{"compound": "monoclinic KTi(SO₄)₂·H₂O", "space_group": "No. 11", "method": "r2SCAN+U", "site moments (Ti) [μB]": 0.73}
{"compound": "orthorhombic LaY₂Pt", "space_group": "No. 63", "method": "DFT-r2SCAN", "site moments (La) [μB]": 0.13, "site moments (Y) [μB]": 0.12}
{"compound": "rhombohedral Ta₂Cr₃Fe", "space_group": "No. 166", "method": "DFT-r2SCAN", "site moments (Ta) [μB]": -0.07, "site moments (Cr) [μB]": 0.42, "site moments (Fe) [μB]": 2.40}
{"compound": "cubic Ni₃Ir", "space_group": "No. 221", "method": "DFT-r2SCAN", "site moments (Ni) [μB]": 0.92, "site moments (Ir) [μB]": 0.69}
{"compound": "C12H24N2O6S2V", "space_group": "P1", "method": "r2SCAN+rVV10", "site moments (V) [μB]": 0.69}
{"compound": "FeCu5Ga2", "space_group": "P4/mmm", "method": "DFT-r2SCAN", "site moments (Fe) [μB]": 2.74}
{"compound": "monoclinic LiEuVF₆", "space_group": "No. 15", "method": "r2SCAN+U", "site moments (Eu) [μB]": 6.44, "site moments (V) [μB]": 1.82}
{"compound": "orthorhombic LaTi₂Sn", "space_group": "No. 63", "method": "DFT-r2SCAN", "site moments (La) [μB]": 0.24}
{"compound": "tetragonal MnFeS₂", "space_group": "No. 115", "method": "r2SCAN+rVV10", "site moments (Mn) [μB]": 3.80, "site moments (Fe) [μB]": -2.97}
{"compound": "rhombohedral Mn₂Bi₃", "space_group": "No. 167", "method": "DFT-r2SCAN", "site moments (Mn) [μB]": 3.89, "site moments (Bi) [μB]": -0.15}
{"compound": "CsZn2PuBr8", "space_group": "R-3", "method": "r2SCAN+U", "site moments (Pu) [μB]": 4.82}
{"compound": "tetragonal CoRh₄ZnGa₂", "space_group": "No. 123", "method": "DFT-r2SCAN", "site moments (Co) [μB]": 2.30, "site moments (Rh) [μB]": 0.30}
{"compound": "Tl3Pu2VSe6", "space_group": "C2/m", "method": "r2SCAN+rVV10", "site moments (Pu) [μB]": 4.68, "site moments (V) [μB]": 2.29}
{"compound": "tetragonal Hf₂MnPd₉", "space_group": "No. 123", "method": "DFT-r2SCAN", "site moments (Mn) [μB]": 4.25}
{"compound": "triclinic FeGa₂SnO₆", "space_group": "No. 1", "method": "r2SCAN+U", "site moments (Fe) [μB]": 3.41}
{"compound": "cubic Zr₂TiV", "space_group": "No. 225", "method": "DFT-r2SCAN", "site moments (Zr) [μB]": -0.23, "site moments (Ti) [μB]": -1.55, "site moments (V) [μB]": 2.54}
{"compound": "tetragonal RaCoAm₂S₅", "space_group": "No. 140", "method": "DFT-r2SCAN", "site moments (Co) [μB]": -2.32, "site moments (Am) [μB]": 5.93}
{"compound": "Na2LiNpO4", "space_group": "P2/m", "method": "DFT-r2SCAN", "site moments (Np) [μB]": 1.71}
{"compound": "rhombohedral Cs₄LaCe₃S₈", "space_group": "No. 166", "method": "r2SCAN+rVV10", "site moments (Ce) [μB]": 0.99}
{"compound": "monoclinic Rb₂AcNpSe₄", "space_group": "No. 10", "method": "r2SCAN+rVV10", "site moments (Np) [μB]": 3.76}
{"compound": "hexagonal TiNb₃S₆", "space_group": "No. 182", "method": "DFT-r2SCAN", "site moments (Ti) [μB]": 0.78}
{"compound": "Ba6Pd2Ga", "space_group": "Fmmm", "method": "r2SCAN+rVV10", "site moments (Ga) [μB]": 0.13}
{"compound": "trigonal PbZnCoF₆", "space_group": "No. 163", "method": "r2SCAN+U", "site moments (Co) [μB]": 2.65}
{"compound": "RhPt6In", "space_group": "C2/m", "method": "DFT-r2SCAN", "site moments (Rh) [μB]": 0.85}
{"compound": "tetragonal VMn₂Al₅", "space_group": "No. 139", "method": "DFT-r2SCAN", "site moments (V) [μB]": -0.79, "site moments (Mn) [μB]": 2.80}
{"compound": "monoclinic Rb₂PuF₇", "space_group": "No. 15", "method": "DFT-r2SCAN", "site moments (Pu) [μB]": 2.71}
{"compound": "Li3Pu2HfSe6", "space_group": "C2/m", "method": "DFT-r2SCAN", "site moments (Pu) [μB]": 5.05, "site moments (Hf) [μB]": 0.14}
{"compound": "rhombohedral Fe₂Ni₂Ga", "space_group": "No. 166", "method": "DFT-r2SCAN", "site moments (Fe) [μB]": 2.86, "site moments (Ni) [μB]": 0.63, "site moments (Ga) [μB]": -0.05}
{"compound": "tetragonal YCrAl₅", "space_group": "No. 123", "method": "DFT-r2SCAN", "site moments (Y) [μB]": -0.04, "site moments (Cr) [μB]": 2.76}
{"compound": "LiTl2MnF6", "space_group": "I4/mmm", "method": "r2SCAN+U", "site moments (Mn) [μB]": 3.31}
{"compound": "tetragonal Zr₂IrAu", "space_group": "No. 123", "method": "DFT-r2SCAN", "site moments (Zr) [μB]": 0.13, "site moments (Ir) [μB]": 0.06}
{"compound": "monoclinic FeNi", "space_group": "No. 12", "method": "DFT-r2SCAN", "site moments (Fe) [μB]": 2.97, "site moments (Ni) [μB]": 0.79, "expt.": "Fe0.5Ni0.5 (alloy, Fm-3m): ordered moment = 2.6 μB (for Fe, neutron diffraction and magnetometry), ordered moment = 0.67 μB (for Ni, neutron diffraction and magnetometry)"}